Computed values

At the PET-OMat-S (machine-learned potential) level, SiSn (R-3m, rhombohedral) shows a unit cell volume (hexagonal axes) of 670.1 Å³ and a number of formula units Z of 12. At the HISS level, Sc2FeSn4Ge2 (I4/mmm) shows a unit cell volume of 373.4 Å³ and a number of formula units Z of 2. At the HSE06 level, LaSb₂O₄Cl (P4/mmm, tetragonal) shows a unit cell volume (Z = 1) of 132.4 Å³ and a volume per atom of 16.55 Å³. According to SevenNet-l3i5 (machine-learned potential), HfZrSnGeO8 (Pm) has a unit cell volume of 145.2 Å³, a number of atoms in the cell of 12 and a volume per atom of 12.10 Å³.